DFT results

Within r2SCAN meta-GGA, CdBe2O3 [P-421m] is found to have a unit cell volume (Z = 12) of 660.2 Å³.
tetragonal SrAu2S4 [I4_1/a] was studied in r2SCAN meta-GGA, where its unit cell volume (28 atoms) equals 636.2 Å³.
MgHg2Se2S [Cmc21] was studied in r2SCAN meta-GGA, where its conventional cell volume equals 650.9 Å³ and its number of atoms in the cell equals 24.
Within r2SCAN meta-GGA, tetragonal CaPd4Si2 [P4_2/mnm] is found to have a unit cell volume of 228.6 Å³, a number of formula units Z of 2 and a volume per atom of 16.33 Å³.
tetragonal La2TiIr4Ge3 [P-4m2] was studied in r2SCAN meta-GGA, where its volume of the unit cell (Z = 1) equals 188.1 Å³.
Within r2SCAN+rVV10, TeSe5 [C2] is found to have a unit-cell volume of 334.9 Å³, a number of atoms in the cell of 12 and a volume per atom of 27.91 Å³.
tetragonal SrCoGe [I4_1md] was studied in r2SCAN meta-GGA, where its unit cell volume equals 273.5 Å³, its number of atoms in the cell equals 12 and its volume per atom equals 22.79 Å³.
Pb3HgS4 [Pmm2] was studied in r2SCAN meta-GGA, where its conventional cell volume (Z = 1) equals 207.7 Å³.
NiCu3 [Pmmm] was studied in PET-OMat-S (machine-learned potential), where its unit-cell volume equals 45.89 Å³, its number of formula units Z equals 1 and its volume per atom equals 11.47 Å³.
Within r2SCAN+rVV10, LaBi3Te6 [R3m] is found to have a unit cell volume (hexagonal axes) of 1083 Å³ and a number of formula units Z of 3.
Within DFT (PBEsol), InSb [Cmc21] is found to have a unit cell volume of 277.0 Å³, a number of formula units Z of 4 and a volume per atom of 34.62 Å³.
Within PBE+D3(BJ), sodalite-type magnesium oxide is found to have a unit cell volume (12 atoms) of 180.9 Å³.